crystal  symmetry  case  functional  remark  computed band gap [eV]  experiment
CaSb2SnO6  R3  -  PBEsol  -  3.10  -
PaFeTlO5  P-1  -  HSE06  -  1.12  -
Mg4SSe3  Amm2  +1.2% biaxial strain in the (001) plane  DD-r2SCANH  -  4.46  -
Ge4RuP4  P1  -2.25% [100] uniaxial strain, lateral dimensions fixed  HSE06  doubtful: the k-points may have missed a band edge, or a crossing of bands  1.88  -
In4K3Br8  C2/m  -  HSE06  -  0.86  -
Co2O7C2  C2  -  HSE06  -  3.10  -
ordered Hf1.5Zr0.5CS  P-6m2  P-6m2-type order, 20% pairs of dissimilar atoms  r2SCAN-L  -  0.00  -
Pd3TeS3Se2  P3m1  -  HSE06+D3(BJ)  -  0.00  -
CrC2  P6/mmm  at the lattice parameters of CrB2  HISS  -  0.00  -
HgICl2  P-1  -  r2SCAN+rVV10  -  0.39  -
AlCs5H8  I-4  -  HSE06  -  3.49  -
NaSrTiBiO6  F-43m  -  WC  -  0.95  -
MoMgZn2  P4/mmm  on the lattice of MoAgZn2  HSE12s  -  0.00  -
RbTeSe  C2  -  HSE06  -  1.24  -
PtBiAgTe3  Pnma  -  HSE06  -  0.00  -
MgK2Cl2I2  I4/mmm  -  HSE06  -  4.73  -
CaY4Se5  I4/m  -  HSE06  -  0.00  -
Al5RhZr  P4/mmm  -1.6% (100) biaxial strain  vdW-DF3-opt2  -  0.00  -
Nowotny–Juza lithium zinc phosphide  -  -  HSEsol  -  1.78  band gap = 2.04 eV (half-Heusler)
Ta6VPd  I4/mmm  -  r²SCAN  -  0.00  -
Ti3SIBr6  P3m1  -  r2SCAN+U+rVV10  -  1.17  -
AlNi2  Cmc21  at 10 GPa  optB86b-vdW  -  0.00  -
GaZn3TlO6  R3m  -  r²SCAN  -  0.96  -
D019 Co3W  -  -  r2SCAN+rVV10  -  0.00  -